{"compound": "Ru2IrO6", "space_group": "P-3m1, trigonal", "system": "(0001) biaxial strain, ε = +1.6%", "method": "DFT (r2SCAN)", "lattice constant a [Å]": 3.500, "lattice constant c [Å]": 8.152, "density [g/cm³]": 9.413, "mean distance to the nearest neighbour [Å]": 2.058, "shortest distance from Ru to its first shell of neighbours [Å]": 2.055, "longest distance from Ru to its first shell of neighbours [Å]": 2.132}